{"formula": "VNbB2", "sg": "I41md, tetragonal", "xc": "GAM", "remark": "doubtful: it includes the strain energy of another functional's geometry", "enthalpy of mixing ΔH_mix from the I41/amd end members VB and NbB [meV/atom]": 58.61}